First-principles data

Y0.38Zn0.36Si0.26O1.45 glass was studied in r2SCAN+rVV10 (remark: a learned potential made the glass), where its vibrational entropy at 300 K equals 2.39 k_B per atom and its zero-point energy equals 72.6 meV/atom.

HfTi3Si4 (space group Pm) was studied in r²SCAN, where its energy above hull equals 17 meV/atom, its cohesive energy equals 5.68 eV/atom, its states at Fermi level equals 0.24 per eV per atom, its unenhanced Sommerfeld coefficient equals 4.48 mJ/(mol K²), its density equals 5.88 g/cm³ and its formation energy with spin-orbit coupling equals -0.798 eV/atom.